Computed values

NiGeTeO6 [P312], (0001) surface
functional: r2SCAN+U
remark: may be polar
surface energy σ: 2.1 J m⁻²